DFT results

With r2SCAN+SOC, we obtain for tetragonal KMoPO5Cl [P4/nmm, No. 129] (remark: other calculations of this phase find no net moment) a total magnetic moment of 1.00 μB per formula unit.
Calculations on monoclinic Li5Ni2Fe2O10 [C2, No. 5] with r2SCAN+U (remark: the magnetic order is undecided) yield a total magnetic moment per formula unit of 9.00 μB.
With N12, we obtain for tetragonal Fe5PtPdNi3 [P4mm, No. 99] (remark: another spin order may be lower) a magnetic moment per formula unit of 15.59 μB.
With PBEsol+SOC, we obtain for rock salt PuBi (remark: not the ground state) a net magnetic moment per formula unit of 4.77 μB.
With r2SCAN+U, we obtain for LuFePoO6 [P-31c] a net magnetic moment per formula unit of 0.00 μB.
With RPBE, we obtain for huebnerite MnWO4 (remark: in its own antiferromagnetic order) a total spin moment of 0.00 μB per formula unit.
With DFT-r2SCAN, we obtain for tetragonal FePt4PdSb [P4/mmm, No. 123] a total spin moment of 0.00 μB/formula unit.
With r2SCAN+rVV10, we obtain for Zn3SbI2Cl [Pm] a net magnetic moment of 0.00 μB per formula unit.
With PBE+U, we obtain for orthorhombic Lu2Fe2O5 [Pbam, No. 55] a magnetic moment per formula unit of 0.00 μB.
Calculations on triclinic FeTcF6 [P-1, No. 2] with r2SCAN+U yield a net magnetic moment of 1.00 μB per formula unit.
Calculations on hexagonal Ni3GaSb [P-6m2, No. 187] with r2SCAN+rVV10 yield a total spin moment of 0.00 μB/formula unit.
With DFT-HSE06, we obtain for monoclinic MoTiV2O8 [Cm, No. 8] (remark: another spin order may be lower) a magnetic moment of 4.00 μB/formula unit.
With r2SCAN+rVV10, we obtain for orthorhombic Y4BSe3 [Cmmm, No. 65] a net moment of 0.00 μB/formula unit.
Calculations on trigonal Cd2MnI6 [P-31m, No. 162] with HISS (remark: other calculations of this phase find no net moment) yield a magnetic moment of 5.00 μB per formula unit.
With DFT-r2SCAN, we obtain for tetragonal SrIr2Ge2 [I4/mmm, No. 139] a magnetic moment of 0.00 μB/formula unit.
Calculations on monoclinic Ca2CoO4 [P21/c, No. 14] with r2SCAN+U yield a total magnetic moment of 0.00 μB/formula unit.